Computed values

crystal & space group & case & method & remark & result \\
\hline
AuTa$_{4}$ & Fmmm & (010) biaxial strain, ε = -2% & EAM (force field) & doubtful: it relaxed to a cell whose proportions differ from the given one's by over 8% & strain-induced change in total energy 12.38 meV per atom; average in-plane stress (σ$_{xx}$ + σ$_{yy}$)/2 (tensile > 0) -5.634 GPa \\
rock-salt TiC & Fm$\bar{3}$m & ε_[001] = +0.75%, uniaxial & GFN1-xTB (tight binding) & - & strain-induced change in total energy 0.630 meV per atom; σ$_{uniaxial}$ (tensile > 0) 2.613 GPa \\
TiSiGe & Fdd2 & ε = +3% along [100], all other strain components zero & PBEsol & doubtful & strain-induced change in total energy 9.911 meV per atom \\
In2Al2PAs3 & P-4m2 & -1% biaxial strain in the (110) plane & rev-vdW-DF2 & - & strain-induced change in total energy 1.461 meV per atom; average in-plane stress (σ$_{xx}$ + σ$_{yy}$)/2 (tensile > 0) -0.923 GPa \\
cubic diamond (C) & - & ε_[111] = -2.4%, uniaxial & r²SCAN+D4 & - & strain-induced change in total energy 13.18 meV per atom; σ$_{uniaxial}$ (tensile > 0) -32.04 GPa \\
Mo$_{3}$S$_{3}$Se$_{2}$Te & P3m1 & ε = +1.6% along [1$\bar{1}$00], all other strain components zero & r²SCAN+D3(BJ) & - & strain-induced change in total energy 2.932 meV per atom; σ$_{uniaxial}$ (tensile > 0) 2.904 GPa \\
MgHfN2 & P3m1 & -1.5% biaxial strain in the (11-20) plane, other dimensions held & HSE06 & doubtful & strain-induced change in total energy 8.106 meV per atom \\
TiS$_{2}$ & P6$_{3}$mc & +2.4% biaxial strain in (0001), no Poisson relaxation & r²SCAN+D3(BJ) & - & strain-induced change in total energy 12.32 meV per atom; average in-plane stress (σ$_{xx}$ + σ$_{yy}$)/2 (tensile > 0) 4.046 GPa \\